Simulation summary

crystal, space group, case, theory, remark, result
TlDyTe₂, #166, p-type transport, HSE06, -, Seebeck coefficient at 600 K (doping 1e+18 per cm³) 381 μV/K; Seebeck coefficient at 600 K (doping 1e+19 per cm³) 194 μV/K; Seebeck coefficient at 600 K (doping 1e+20 per cm³) 66 μV/K
C₁₆H₁₄K₂N₆O₅, #5, p-type transport, HSE06 + SOC, "The holes are so heavy that they may hop rather than move in bands, which the calculation assumes", Seebeck coefficient at 600 K (doping 1e+18 per cm³) 764 μV/K; Seebeck coefficient at 600 K (doping 1e+19 per cm³) 566 μV/K; Seebeck coefficient at 600 K (doping 1e+20 per cm³) 367 μV/K; Seebeck coefficient at 600 K (doping 1e+21 per cm³) 167 μV/K
Ba₄O₃, #215, p-type transport, r2SCAN + SOC, "The undoped crystal's own electrons and holes change the coefficient by 10 μV/K or more up to 10¹⁸ per cm³ at 300 K, up to 10¹⁹ at 600 K and up to 10²⁰ at 900 K, and the second set's often at heavier doping and lower temperature too. Those values, of which some even have their sign reversed, hang on the gap, and on giving electrons and holes the same relaxation time. r2SCAN usually makes a gap too narrow. HSE06 gives these bands a gap of 0.46 eV", Seebeck coefficient at 600 K (doping 1e+18 per cm³) -40 μV/K; Seebeck coefficient at 600 K (doping 1e+19 per cm³) 170 μV/K; Seebeck coefficient at 600 K (doping 1e+20 per cm³) 248 μV/K; Seebeck coefficient at 600 K (doping 1e+21 per cm³) 101 μV/K
orthorhombic perovskite barium titanate, -, n-type conduction, HSE06 + SOC, -, Seebeck coefficient at 600 K (doping 1e+18 per cm³) -655 μV/K; Seebeck coefficient at 600 K (doping 1e+19 per cm³) -459 μV/K; Seebeck coefficient at 600 K (doping 1e+20 per cm³) -278 μV/K; Seebeck coefficient at 600 K (doping 1e+21 per cm³) -151 μV/K
Zr₃Ni₂Pd₂Sb₄, #6, p-type transport, r2SCAN + SOC, "The undoped crystal's own electrons and holes change the coefficient by 10 μV/K or more up to 10²¹ per cm³ at 300 K, up to 10²¹ at 600 K and up to 10²¹ at 900 K, and the second set's often at heavier doping and lower temperature too. Those values, of which some even have their sign reversed, hang on the overlap, and on giving electrons and holes the same relaxation time. HSE06 gives these bands no gap", Seebeck coefficient at 600 K (doping 1e+18 per cm³) -30 μV/K; Seebeck coefficient at 600 K (doping 1e+19 per cm³) -30 μV/K; Seebeck coefficient at 600 K (doping 1e+20 per cm³) -29 μV/K; Seebeck coefficient at 600 K (doping 1e+21 per cm³) -11 μV/K